Computed values

With PBEsol, we obtain for GaIn2Sb3 (space group Imm2) a volume of the conventional unit cell of 390.4 Å³, a number of formula units Z of 2 and a volume per atom of 32.53 Å³.
Calculations on K2RuO2F (space group P-3m1) with PET-OMat-S (machine-learned potential) yield a volume of the conventional unit cell of 87.35 Å³ and a number of atoms in the cell of 6.
With r2SCAN, we obtain for Cs2LaO6Pu (space group Fm-3m) a volume of the conventional unit cell of 713.6 Å³ and a number of atoms in the cell of 40.
With r2SCAN, we obtain for MnO6RhSm2 (space group P-1) a volume of the conventional unit cell of 234.2 Å³, a number of atoms in the cell of 20 and a volume per atom of 11.71 Å³.
With r2SCAN, we obtain for CoFe4In2 (space group R-3m) a volume of the conventional unit cell (hexagonal axes, Z = 3) of 295.7 Å³ and a volume per atom of 14.08 Å³.
Calculations on As2CuKMn2 (space group I4_1md) with r2SCAN yield a volume of the conventional unit cell of 487.9 Å³ and a number of formula units Z of 4.
Calculations on Al2FeO6V (space group R3) with HSE06 yield a volume of the conventional unit cell (hexagonal axes) of 278.4 Å³, a number of formula units Z of 3 and a volume per atom of 9.280 Å³.
Calculations on Ag4Pt4Bi (space group I4/mmm) with PBEsol yield a volume of the conventional unit cell (18 atoms) of 302.0 Å³ and a volume per atom of 16.78 Å³.